Computed values

With HSE06, we obtain for Zn2Hg2SSe3 (space group P3m1) a volume of the unit cell of 203.1 Å³ and a number of formula units Z of 1.

Calculations on zinc metasilicate (space group C2/m) with rigid-ion Morse (force field) (remark: doubtful: it relaxed to a cell whose proportions differ from the given one's by over 8%) yield a volume of the unit cell of 215.7 Å³ and a number of formula units Z of 4.

With OFR2, we obtain for Sr2Cu2MgO2S2 (space group I4/mmm) a volume of the unit cell (18 atoms) of 275.8 Å³ and a volume per atom of 15.32 Å³.

With r²SCAN+rVV10, we obtain for PdPt2Te4 (palladium platinum telluride) (space group R-3m) a volume of the unit cell (hexagonal axes, Z = 3) of 493.1 Å³.

With r²SCAN, we obtain for BaSn2S5 (barium tin sulfide) (space group Pccn) a volume of the unit cell (32 atoms) of 833.3 Å³.

Calculations on ordered BiAsS0.5Te2.5 (space group R3m) with rVV10 yield a volume of the unit cell (hexagonal axes, 30 atoms) of 930.5 Å³ and a volume per atom of 31.02 Å³.

With r²SCAN, we obtain for LaTaC2 (lanthanum tantalum carbide) (space group R-3m) a volume of the unit cell (hexagonal axes, 12 atoms) of 175.2 Å³.

Calculations on In3Ga3WO12 (indium gallium tungsten oxide) (space group R3) with optB86b-vdW yield a volume of the unit cell (hexagonal axes, 57 atoms) of 655.8 Å³ and a volume per atom of 11.51 Å³.

Calculations on Lu4Ir2Sb3 (lutetium iridium antimonide) (space group P-3m1) with r²SCAN yield a volume of the unit cell of 227.3 Å³ and a number of formula units Z of 1.

With AM05, we obtain for chalcopyrite silver aluminum selenide (space group I-42d) a volume of the unit cell (16 atoms) of 388.8 Å³.

Calculations on Mg3ZnSe2Te2 (space group Pmm2) with PBEsol yield a volume of the unit cell of 227.3 Å³ and a number of formula units Z of 1.

Calculations on intermetallic YAgAl (space group P-6m2) with HSE12s yield a volume of the unit cell of 131.2 Å³ and a number of formula units Z of 2.

Calculations on BaBeO2 (barium beryllium oxide) (space group Cmce) with r²SCAN yield a volume of the unit cell of 416.3 Å³ and a number of atoms in the cell of 32.

With r²SCAN+D4, we obtain for BiScAlTe3 (bismuth scandium aluminum telluride) (space group R-3m) a volume of the unit cell (hexagonal axes) of 1197 Å³ and a number of formula units Z of 6.

With r²SCAN, we obtain for TiSn3O8 (titanium tin oxide) (space group C222) a volume of the unit cell (24 atoms) of 316.3 Å³.

With LAK, we obtain for vacancy-ordered double perovskite rubidium hexabromostannate (space group Fm-3m) a volume of the unit cell (Z = 4) of 1228 Å³ and a volume per atom of 34.11 Å³.

Calculations on NbVO5 (space group P4/n) with SCAN yield a volume of the unit cell (14 atoms) of 182.7 Å³.

With MACE-MPA-0 (machine-learned potential), we obtain for Hf4Sn2Bi3Sb3 (hafnium tin bismuth antimonide) (space group Fmm2) a volume of the unit cell of 1197 Å³, a number of atoms in the cell of 48 and a volume per atom of 24.94 Å³.

Calculations on Cu4Pt5IrTe11I4 (space group C2/m) with r²SCAN+rVV10 yield a volume of the unit cell (100 atoms) of 2650 Å³.

With r²SCAN, we obtain for Ca4RhIr (space group C2/c) a volume of the unit cell (24 atoms) of 624.7 Å³.

Calculations on CuTcO4 (space group I-4) with r²SCAN yield a volume of the unit cell of 239.6 Å³ and a number of atoms in the cell of 12.

Calculations on HfCo3Al2 (space group P4/mmm) with PBEsol yield a volume of the unit cell of 75.17 Å³ and a number of formula units Z of 1.

Calculations on beta-tin silicon (space group I41/amd) with PBE yield a volume of the unit cell (4 atoms) of 61.36 Å³ and a volume per atom of 15.34 Å³.

With r²SCAN, we obtain for BaBi2Nb2O9 (space group I4/mmm) a volume of the unit cell of 383.3 Å³ and a number of formula units Z of 2.

With MACE-MPA-0+D3(BJ) (machine-learned potential), we obtain for HfPtSe4 (space group P1) a volume of the unit cell of 548.9 Å³ and a number of formula units Z of 4.

With r²SCAN+rVV10, we obtain for InC (indium carbide) (space group Immm) a volume of the unit cell of 149.3 Å³, a number of formula units Z of 4 and a volume per atom of 18.66 Å³.

Calculations on CaNi2Si2 (calcium nickel silicide) (space group I4/mmm) with PBE yield a volume of the unit cell of 154.7 Å³, a number of formula units Z of 2 and a volume per atom of 15.47 Å³.

With r²SCAN, we obtain for Y3AgN (yttrium silver nitride) (space group Cmcm) a volume of the unit cell (20 atoms) of 439.0 Å³ and a volume per atom of 21.95 Å³.

With SevenNet-l3i5 (machine-learned potential), we obtain for intermetallic ScNbNi4Al2 (space group P-6m2) a volume of the unit cell of 113.1 Å³ and a number of formula units Z of 1.

Calculations on CH7N7O4 (space group Pc) with rVV10 yield a volume of the unit cell (Z = 2) of 343.9 Å³.

Calculations on LiIO4 (space group Pnc2) with r²SCAN yield a volume of the unit cell (Z = 2) of 132.1 Å³ and a volume per atom of 11.01 Å³.

Calculations on LaY2HfO (lanthanum yttrium hafnium oxide) (space group P4/mmm) with SCAN yield a volume of the unit cell (Z = 1) of 115.8 Å³ and a volume per atom of 23.17 Å³.